r²SCAN+U gives CaV2O4 (space group P1) a unit cell volume (Z = 6) of 508.6 Å³.
RPBE gives InGa (space group R-3m) a unit cell volume (hexagonal axes) of 149.4 Å³ and a number of formula units Z of 3.
r2SCAN meta-GGA gives orthorhombic Y₅Fe₂In₄ (space group Pbam, No. 55) a unit cell volume of 532.6 Å³ and a number of formula units Z of 2.
r2SCAN meta-GGA predicts that Sc2InB3 (space group P-3m1) has a unit cell volume of 159.1 Å³ and a number of formula units Z of 2.
r²SCAN+rVV10+SOC gives 1T-TiTe₂ (space group P-3m1, No. 164) a unit cell volume (Z = 1) of 81.92 Å³.
r2SCAN meta-GGA gives alpha-SnS a unit cell volume (8 atoms) of 213.1 Å³.
GAM predicts that cubic MnCu₄In (space group F-43m, No. 216) has a unit cell volume of 359.0 Å³ and a number of formula units Z of 4.
r2SCAN meta-GGA gives monoclinic MoNb₂N₃ (space group Cm, No. 8) a unit cell volume of 127.0 Å³ and a number of atoms in the cell of 12.
MACE-MPA-0 (machine-learned potential) gives HgPb4Se5 (space group R-3m) a unit cell volume (hexagonal axes, 30 atoms) of 865.8 Å³ and a volume per atom of 28.86 Å³.
DFT (PBEsol) predicts that CoPtNi2 (space group Cmmm) has a unit cell volume (8 atoms) of 94.19 Å³.
PET-OMat-S (machine-learned potential) gives BiFeO3 (space group R3m) a unit cell volume (hexagonal axes) of 202.5 Å³ and a number of atoms in the cell of 15.
DFT (PBEsol) gives rhombohedral Cu₃Ag₃In₂ (space group R-3m, No. 166) a unit cell volume (hexagonal axes, Z = 3) of 379.9 Å³ and a volume per atom of 15.83 Å³.
DFT (PBEsol) gives cubic Mo₄InSe₈ (space group F-43m, No. 216) a unit cell volume of 1080 Å³ and a number of atoms in the cell of 52.
r2SCAN meta-GGA gives rhombohedral LaAuO₂ (space group R-3m, No. 166) a unit cell volume (hexagonal axes) of 232.6 Å³, a number of formula units Z of 3 and a volume per atom of 19.38 Å³.
SevenNet-0 (machine-learned potential) gives dolomite-type BaB2TiO6 (space group R-3) a unit cell volume (hexagonal axes, Z = 3) of 374.1 Å³.
HSE06 hybrid DFT gives hexagonal CdF₂ (space group P-62m, No. 189) a unit cell volume of 108.4 Å³ and a number of formula units Z of 3.